Computed values

compound & space group & system & theory & remark & result \\
\hline
Mg$_{4}$ZnGa$_{5}$ & #123 & - & DFT (r2SCAN) & - & imaginary part of the dielectric constant due to interband transitions at 3 eV 15; imaginary part of the dielectric constant due to interband transitions at 5 eV 1.5 \\
Rb$_{3}$NdAc$_{2}$Te$_{6}$ & #12 & - & r²SCAN+rVV10 & 4f levels left out & distance to the convex hull 4 meV per atom; calculated density 5.39 g/cm^3 \\
TaPt & #129 & (100) biaxial strain, ε = +1.5% & EAM (force field) & - & lowest optical phonon frequency at Γ (imaginary shown as negative) 85.72 1/cm \\
amorphous (In₂O₃)₀.₅₃₈(SnO₂)₀.₂₇₇(WO₃)₀.₁₈₅ & - & - & r²SCAN+rVV10 & a learned potential made the glass & average In Born effective charge Z* 3.39 e; average O Born effective charge Z* -2.16 e; average Sn Born effective charge Z* 4.12 e; average W Born effective charge Z* 5.94 e \\